DFT results

Sc₂CuGa₃ intermetallic (Fmmm) by r2SCAN → energy above the convex hull 27 meV/atom, cohesion energy 4.01 eV/atom, density of states at the Fermi level 0.60 per eV per atom, unrenormalised electronic heat capacity coefficient 8.52 mJ/(mol K²), crystallographic density Dx 5.90 g/cm³
Ru3Ir (Pmmn) by r2SCAN → energy above the convex hull 0.0 meV/atom, cohesion energy 6.56 eV/atom, density of states at the Fermi level 0.76 per eV per atom, unrenormalised electronic heat capacity coefficient 7.16 mJ/(mol K²), crystallographic density Dx 15.06 g/cm³, ΔEf with SOC -0.059 eV/atom
Cr2Pd9In (P4/mmm) by r2SCAN → energy above the convex hull 10 meV/atom, cohesion energy 4.12 eV/atom, density of states at the Fermi level 1.04 per eV per atom, unrenormalised electronic heat capacity coefficient 29.4 mJ/(mol K²), crystallographic density Dx 10.75 g/cm³
La₂RhZn₁₆ intermetallic (R3m) by r2SCAN → energy above the convex hull 9 meV/atom, cohesion energy 2.27 eV/atom, density of states at the Fermi level 0.42 per eV per atom, unrenormalised electronic heat capacity coefficient 18.8 mJ/(mol K²), crystallographic density Dx 7.69 g/cm³
CaNb₂Al₄ intermetallic (I4/mmm) by r2SCAN → energy above the convex hull 72 meV/atom, cohesion energy 4.51 eV/atom, density of states at the Fermi level 0.77 per eV per atom, unrenormalised electronic heat capacity coefficient 12.74 mJ/(mol K²), crystallographic density Dx 4.21 g/cm³
Na₂GdOsO₆ (sodium gadolinium osmium oxide) (C2/m) by r2SCAN → energy above the convex hull 31 meV/atom, cohesion energy 5.14 eV/atom, density of states at the Fermi level 0.30 per eV per atom, unrenormalised electronic heat capacity coefficient 7.2 mJ/(mol K²), crystallographic density Dx 6.28 g/cm³, ΔEf with SOC -2.016 eV/atom
Hf₂RhAl₃ intermetallic (R3̄m) by r2SCAN → energy above the convex hull 0.0 meV/atom, cohesion energy 5.57 eV/atom, density of states at the Fermi level 0.63 per eV per atom, unrenormalised electronic heat capacity coefficient 8.88 mJ/(mol K²), crystallographic density Dx 8.99 g/cm³, ΔEf with SOC -0.745 eV/atom
Ba₈Pd₃Ag intermetallic (R3̄m) by r2SCAN+rVV10 → energy above the convex hull 19 meV/atom, cohesion energy 3.19 eV/atom, density of states at the Fermi level 0.63 per eV per atom, unrenormalised electronic heat capacity coefficient 17.8 mJ/(mol K²), crystallographic density Dx 4.66 g/cm³
Ni₃Pt₄B₂ (nickel platinum boride) (C2/m) by r2SCAN → energy above the convex hull 110 meV/atom, cohesion energy 5.58 eV/atom, density of states at the Fermi level 0.51 per eV per atom, unrenormalised electronic heat capacity coefficient 10.80 mJ/(mol K²), crystallographic density Dx 15.22 g/cm³, ΔEf with SOC -0.120 eV/atom
MnB (manganese boride) (I4₁/amd) by r2SCAN → energy above the convex hull 12 meV/atom, cohesion energy 5.17 eV/atom, density of states at the Fermi level 0.29 per eV per atom, unrenormalised electronic heat capacity coefficient 1.36 mJ/(mol K²), crystallographic density Dx 6.50 g/cm³; vs measured: MnB (FeB type, Pnma): density = 6.45 g/cm³ (directly measured, not X-ray, direct density measurement); MnB (Pnma): Sommerfeld coefficient = 5.48 mJ/(mol K²)
Ca₂Pt₄ZnGe₃ (calcium platinum zinc germanide) (P4̄m2) by r2SCAN → energy above the convex hull 0.0 meV/atom, cohesion energy 4.84 eV/atom, density of states at the Fermi level 0.50 per eV per atom, unrenormalised electronic heat capacity coefficient 11.8 mJ/(mol K²), crystallographic density Dx 10.21 g/cm³, ΔEf with SOC -0.823 eV/atom
PuAm₆O₁₂ (plutonium americium oxide) (R3̄) by r2SCAN+U → energy above the convex hull 1 meV/atom, density of states at the Fermi level 0.49 per eV per atom, unrenormalised electronic heat capacity coefficient 22.2 mJ/(mol K²), crystallographic density Dx 11.04 g/cm³, density of states at the Fermi level with spin-orbit coupling 0.61 per eV per atom
DyNiGe₃ (dysprosium nickel germanide) (Cmmm) by r2SCAN → energy above the convex hull 0.0 meV/atom, density of states at the Fermi level 0.25 per eV per atom, unrenormalised electronic heat capacity coefficient 2.90 mJ/(mol K²), crystallographic density Dx 8.22 g/cm³
Co₄RhPt intermetallic (Cmcm) by r2SCAN → energy above the convex hull 41 meV/atom, cohesion energy 5.05 eV/atom, density of states at the Fermi level 0.71 per eV per atom, unrenormalised electronic heat capacity coefficient 10.02 mJ/(mol K²), crystallographic density Dx 11.92 g/cm³, ΔEf with SOC -0.043 eV/atom
HfFeCoSn intermetallic (F4̄3m) by r2SCAN → energy above the convex hull 76 meV/atom, cohesion energy 4.99 eV/atom, density of states at the Fermi level 0.30 per eV per atom, unrenormalised electronic heat capacity coefficient 2.84 mJ/(mol K²), crystallographic density Dx 11.23 g/cm³, ΔEf with SOC -0.234 eV/atom
KCeCoSe3 (Cmcm) by r2SCAN+rVV10 → energy above the convex hull 36 meV/atom, cohesion energy 4.48 eV/atom, density of states at the Fermi level 0.40 per eV per atom, unrenormalised electronic heat capacity coefficient 5.70 mJ/(mol K²), crystallographic density Dx 4.80 g/cm³